Calculated properties

Compound & Symmetry & Theory & E$_{f}$ [eV/atom] \\
\hline
Pb$_{2}$Ge$_{3}$C & Cm & PBEsol & 0.58 \\